Calculated properties

r2SCAN+rVV10 run on rhombohedral CsNaHg2Br6 (R-3) finished: mean electron mass = 0.60 electron masses
r2SCAN run on trigonal AgRhAsO6 (P-31c) finished: states at the Fermi level = 0.48 per eV per atom
r2SCAN + spin-orbit coupling run on Sr4Al6O12Se (I-43m) finished: r2SCAN gap with the coupling = 3.43 eV
r2SCAN run on Ba3MgTiWO9 (P63mc) finished: electron mass (in the ab plane) = 1.8 m_e, electron mass (along c) = 1.5 m_e
r2SCAN run on AuSn4Sb (Cmcm) finished: states at the Fermi level per eV per atom of its element (Au 5d) = 0.089, states at the Fermi level per eV per atom of its element (Sn 5s) = 0.065, states at the Fermi level per eV per atom of its element (Sn 5p) = 0.37, states at the Fermi level per eV per atom of its element (Sb 5s) = 0.042, states at the Fermi level per eV per atom of its element (Sb 5p) = 0.54
r2SCAN run on YAB (YAl3(BO3)4) (R32) finished: gap slope with pressure = 15.2 meV/GPa, calculated gap slope with log volume = -2.98 eV, calculated least direct gap slope with log volume = -2.91 eV, hydrostatic bulk modulus = 196 GPa
r2SCAN+rVV10 run on rhombohedral Cs2RbK2CuSb2 (R-3m) finished: elastic constant (C11) = 34.8 GPa, elastic constant (C12) = 11.9 GPa, elastic constant (C13) = 4.1 GPa, elastic constant (C33) = 47.7 GPa, elastic constant (C44) = 6.6 GPa, elastic constant (C14) = 4.7 GPa
r2SCAN run on HfIr3Al2 (P4/mmm) finished: colour CIELAB (L*) = 74, colour CIELAB (a*) = -2, colour CIELAB (b*) = -4, colour CIELAB (C*) = 4
r2SCAN run on monoclinic Rb2SnF8 (C2/m) finished: field gradient Vzz (Rb) = -3.38 ×10²¹ V/m², field gradient's asymmetry (Rb) = 0.63, quadrupole coupling size (Rb) = 10.9 MHz, highest NQR line (Rb) = 5.81 MHz, field gradient Vzz (Sn) = 3.17 ×10²¹ V/m², field gradient's asymmetry (Sn) = 0.23
r2SCAN run on rhombohedral CaLa2Al9 (R-3m) finished: elastic constant (C11) = 117 GPa, elastic constant (C12) = 34.4 GPa, elastic constant (C13) = 44.1 GPa, elastic constant (C33) = 143 GPa, elastic constant (C44) = 24.1 GPa, elastic constant (C14) = -13.1 GPa
r2SCAN+rVV10 run on film of Cmcm HfTe5(010) on I4/mcm Ta2Si(211) finished: work of separation = 1.33 J/m², shortest distance across = 2.68 Å, contact potential = 0.04 eV
PBEsol+DMFT at 600 K, paramagnetic run on tetragonal Mn4VO10 (P4_2/mnm), double counting: following, kelvin: 600 finished: paramagnet's gap by DMFT = 0.7 eV, paramagnet's largest lasting local moment along one axis by DMFT = 2.90 μB, largest instantaneous local moment along one axis by DMFT = 3.13 μB
r2SCAN run on tetragonal LaCrAsO (P4/nmm) finished: states at the Fermi level per eV per atom of its element (La 5d) = 0.094, states at the Fermi level per eV per atom of its element (La 4f) = 0.034, states at the Fermi level per eV per atom of its element (Cr 3d) = 1.19, states at the Fermi level per eV per atom of its element (As 4s) = 0.015, states at the Fermi level per eV per atom of its element (As 4p) = 0.58, states at the Fermi level per eV per atom of its element (O 2p) = 0.030
r2SCAN+rVV10 run on rhombohedral SrYBi2 (R-3m) finished: mean interband ε2 from 800 to 2500 nm = 14
r2SCAN run on cubic Cr2Fe21B6 (Fm-3m) finished: net moment = 1.52 μB per atom
r2SCAN+rVV10 run on film of P-3m1 Ge2Sb2Te5(0001) on R-3c TeO3(01-12) finished: work of separation = 1.12 J/m², shortest distance across = 1.96 Å, interface dipole = -4.13 eV
MACE-MPA-0 (machine-learned potential) run on tetragonal NdPt2SiGe (I4mm), superlattice period 1 + 1 finished: volume = 18.5 Å³ per atom
r2SCAN run on MgO (Fm-3m) finished: mean Bader basin volume (Mg) = 4.5 Å³, mean Bader basin volume (O) = 14.1 Å³
r2SCAN run on tetragonal ScZr2Ir3 (P4/mmm) finished: elastic constant (C11) = 239 GPa, elastic constant (C12) = 206 GPa, elastic constant (C13) = 126 GPa, elastic constant (C33) = 313 GPa, elastic constant (C44) = 61.5 GPa, elastic constant (C66) = 69.6 GPa
r2SCAN+rVV10 run on monoclinic RuBi4Br2 (C2/m) finished: energy above hull = 0.0 meV/atom, cohesive energy = 3.16 eV/atom, density = 8.28 g/cm³, formation energy with spin-orbit coupling = -0.286 eV/atom
PET-MAD-S 1.6+D3(BJ) (machine-learned potential) run on rhombohedral SrHfF6 (R-3m) (remark: doubtful: the cell is unstable against strain in DFT) finished: bulk modulus = 66 GPa
HSE06 run on hexagonal Ba3HfIr2O9 (P6_3/mmc) finished: calculated band gap = 1.07 eV
r2SCAN run on tetragonal Au3SnSb2 (I4/mmm), (001) face, Au termination above Sb finished: tensile surface stress averaged over directions = 0.3 N/m
HSE06 + spin-orbit coupling run on monoclinic ScSb3S6 (P2_1/m) finished: undoped Seebeck coefficient (900 K) = -187 μV/K